Simulation summary

According to DFT (r2SCAN), CrIrTi2 (No. 123) has a hull distance of 33 meV/atom, an atomization energy per atom of 5.55 eV atom⁻¹, a Fermi-level density of states of 0.46 per eV per atom, a bare electronic specific heat coefficient γ of 4.36 mJ/(mol K²), a ρ of 9.80 g/cm³ and a heat of formation with spin-orbit effects included of -0.549 eV atom⁻¹.